Calculated properties

According to r2SCAN+U, YMnBO5 in P21/c has a volume of the conventional unit cell of 682.2 Å³ and a number of atoms in the cell of 64.
According to r2SCAN+rVV10, monazite PrPO4 has a unit-cell volume of 297.1 Å³ and a number of formula units Z of 4.